At the DFT-PBEsol level, Al$_{3}$Ag (P4/mmm, no. 123) (at the lattice parameters of Ru$_{3}$Ag) shows an electronic density of states near the Fermi level (within about 0.2 eV) of 0.278 states/eV per atom, a Fermi velocity averaged over the Fermi surface of 11.03 10⁵ m/s, a shear modulus (VRH average) of 67.53 GPa, a Hill-averaged Young's modulus of 178.8 GPa, an elastic constant C$_{11}$ of 320.3 GPa and an elastic constant C$_{12}$ of 95.25 GPa.
According to DFT-PBE, Fe$_{3}$Ag (Pm$\bar{3}$m, no. 221) has an electronic density of states near the Fermi level (within about 0.4 eV) of 0.922 states/eV per atom, a near-E$_{F}$ spin polarization of -63.33 % and a maximum atom-resolved spin moment of 2.625 Bohr magnetons.